Compound; Space group; Functional; Result
BaSr3Pt; I4mm; r2SCAN+rVV10; "shear modulus 11.6 GPa; elastic modulus (E) 28.2 GPa; negative ratio of transverse to axial strain 0.22; mass density 4.27 g/cc; inverse volume compressibility 15.9 GPa; universal anisotropic index 0.33"
rhombohedral CoFe3Pa2; R-3m, no. 166; r2SCAN meta-GGA; "shear modulus 36 GPa; elastic modulus (E) 98 GPa"
tetragonal Ba2O7SrZr2; I4/mmm, no. 139; r2SCAN meta-GGA; "shear modulus 70.3 GPa; elastic modulus (E) 179 GPa; negative ratio of transverse to axial strain 0.27; mass density 5.76 g/cc; inverse volume compressibility 131 GPa; universal anisotropic index 0.33"
ZrAgZn; P-6m2; r2SCAN meta-GGA; "shear modulus 42.1 GPa; elastic modulus (E) 112 GPa; negative ratio of transverse to axial strain 0.33; mass density 8.27 g/cc; inverse volume compressibility 110 GPa; universal anisotropic index 1.3"
tetragonal Co4Fe3Ge; P4/mmm, no. 123; r2SCAN meta-GGA; "shear modulus 111 GPa; elastic modulus (E) 281 GPa; negative ratio of transverse to axial strain 0.27; mass density 8.56 g/cc; inverse volume compressibility 201 GPa; universal anisotropic index 0.53"
hexagonal ScSe; P63/mmc, no. 194; r2SCAN meta-GGA; "shear modulus 53 GPa; elastic modulus (E) 131 GPa"
tetragonal Au3InSb2; I4/mmm, no. 139; r2SCAN meta-GGA; "shear modulus 16.0 GPa; elastic modulus (E) 45.0 GPa; negative ratio of transverse to axial strain 0.41; mass density 11.3 g/cc; inverse volume compressibility 77.7 GPa; universal anisotropic index 11"
monoclinic CoGa2Mg; P21/c, no. 14; r2SCAN meta-GGA; "shear modulus 61.8 GPa; elastic modulus (E) 153 GPa; negative ratio of transverse to axial strain 0.24; mass density 6.22 g/cc; inverse volume compressibility 97.7 GPa; universal anisotropic index 0.20"
tetragonal Ag2BaF2S2Sr; P4mm, no. 99; r2SCAN meta-GGA; "shear modulus 28.4 GPa; elastic modulus (E) 73.8 GPa; negative ratio of transverse to axial strain 0.30; mass density 5.64 g/cc; inverse volume compressibility 60.6 GPa; universal anisotropic index 0.33"
orthorhombic BRh2; Pnnm, no. 58; r2SCAN meta-GGA; "shear modulus 68 GPa; elastic modulus (E) 188 GPa"
monoclinic C4I2K2N4Pt; P21/c, no. 14; r2SCAN meta-GGA; "shear modulus 8.1 GPa; elastic modulus (E) 20.1 GPa; negative ratio of transverse to axial strain 0.24; mass density 3.65 g/cc; inverse volume compressibility 11.6 GPa; universal anisotropic index 0.89"
rhombohedral B2Ca3IrNi6; R-3m, no. 166; r2SCAN meta-GGA; "shear modulus 60.3 GPa; elastic modulus (E) 156 GPa; negative ratio of transverse to axial strain 0.30; mass density 7.04 g/cc; inverse volume compressibility 127 GPa; universal anisotropic index 0.20"